When monoclinic Ga3GeCN3 in Pm is calculated with DFT-HSE06, the unit-cell volume (Z = 1) is 92.08 Å³.

We ran DFT-r2SCAN on trigonal AlB5N6 in P3m1 and found that its unit-cell volume is 79.63 Å³ and its number of atoms in the cell is 12.

When orthorhombic Cu2GeSe2Te in Imm2 is calculated with GAM, the unit-cell volume (Z = 2) is 308.4 Å³.

We ran MACE-MPA-0 (machine-learned potential) on tetragonal Bi2O2Se in I4/mmm and found that its unit cell volume (10 atoms) is 190.6 Å³.